Calculated properties

At the HSE06+D3 level, triclinic C₁₈H₁₂F₄ (space group P1̄) (+2% uniaxial strain along [010]) shows a calculated E_g^dir of 2.334 eV, a ΔE vs. the undeformed cell of -0.158 meV per atom and a longitudinal stress in uniaxial tension (+) or compression (−) of 0.071 GPa.